Calculated properties

Q: What does r²SCAN give for Y3Au4Al2 in C2/m, monoclinic?
A: The stiffness coefficient c46 is -12.0 GPa.

Q: What does r²SCAN+rVV10 give for AgBr5 in P21/m?
A: The CB effective mass mn* within the layers is 1.3 m_e, the density of states effective mass for electrons is 2.7 m_e, the conduction-band effective DOS at 300 K is 1.1e+20 per cm³, the splitting between the lowest and second-lowest conduction bands is 0.00 eV, the mh is 1.4 m_e and the effective hole mass in the layer plane is 0.99 m_e.

Task: estimate the r²SCAN+rVV10 result for Rb2RhBr2Cl4 in I4/mmm, tetragonal.
Answer: real part of the relative permittivity at 633 nm 4.5 and ε2 at 633 nm 0.17

Q: What does r²SCAN give for Mg2TiRh5B2 in P4/mbm?
A: The unscreened intraband plasma energy is 3.51 eV, the smallest eigenvalue of the unscreened plasma frequency tensor is 2.91 eV, the position of the lowest plasmon resonance is 16.68 eV, the solar absorptance at zero transmittance is 46 %, the T_lum (film thickness 10 nm) is 23 % and the hyperbolic window width is 0.00 eV.

Task: estimate the r²SCAN with HSE06 band edges result for a Sn/InAlAs2(110) Schottky junction (remark: this method failed a lab check: a barrier's change between two contacts on one III–V crystal; this method failed a lab check: a barrier's change between two nitrides or other such compounds on Si or Ge).
Answer: barrier height ΦBn 0.56 eV and barrier height ΦBp 0.80 eV

Task: estimate the PBEsol result for Na2LaBiS4 in P2/m, monoclinic.
Answer: average high-frequency dielectric constant 6.680 and n_avg (long-wavelength limit, mean over directions) 2.584

Task: estimate the LDA result for TiIrCoCu in F-43m, cubic (using the TiIrCoAl cell parameters).
Answer: magnetization M 0.09 μB per atom

Task: estimate the r²SCAN result for BaAg2GaF8 in P-1, triclinic.
Answer: Vzz(Ag) 5.55 ×10²¹ V/m², Ag quadrupolar asymmetry parameter ηQ 0.96, Vzz(Ba) -18.5 ×10²¹ V/m², Ba quadrupolar asymmetry parameter ηQ 0.92, Ba quadrupolar coupling constant CQ (absolute value) 105 MHz and highest Ba NQR frequency 59.7 MHz

Q: What does r²SCAN+rVV10 give for Y2NiSb4 in P-4m2?
A: The Vzz(Y) is -0.89 ×10²¹ V/m², the Y quadrupolar asymmetry parameter ηQ is 0.37, the Vzz(Ni) is 0.90 ×10²¹ V/m², the Ni quadrupolar asymmetry parameter ηQ is 0.00, the Ni quadrupolar coupling constant CQ (absolute value) is 3.54 MHz and the highest Ni NQR frequency is 1.77 MHz.

Task: estimate the r²SCAN result for Hf3Zr3MnTe2 in P-62m, hexagonal.
Answer: DOS at EF with SOC 0.54 per eV per atom

Task: estimate the r²SCAN result for LaNiRhGa in R3m, rhombohedral.
Answer: density of states at the Fermi level 0.51 per eV per atom

Q: What does r²SCAN give for YMgPtAu in F-43m, cubic?
A: The mean Bader atomic volume of yttrium is 13.9 Å3, the mean Bader atomic volume of magnesium is 6.2 Å3, the mean Bader atomic volume of platinum is 30.0 Å3 and the mean Bader atomic volume of gold is 28.3 Å3.

Task: estimate the r²SCAN+rVV10 result for amorphous Hf0.75Ti0.25O2 (remark: a learned potential made the glass).
Answer: density ρ 8.208 g/cm3, elastic modulus 144.865 GPa, mean cationic coordination number ⟨CN⟩ 6.265, mean bond length 2.071 Å and ΔEf -3.620 eV per atom

Q: What does r²SCAN give for Pd2CuGa in I4/mmm, tetragonal?
A: The magnetization M is 0.00 μB per atom.

Q: What does r²SCAN give for the (10-2) surface of Sr2Sc5O9 in C2/m?
A: The surface energy per unit area is 1.24 J/m^2.

Task: estimate the r²SCAN+rVV10 result for a Cs2Te2(100) slab in Pbam, orthorhombic (Cs-terminated, with Te beneath, from the bulk band edges).
Answer: surface electron affinity χ 1.01 eV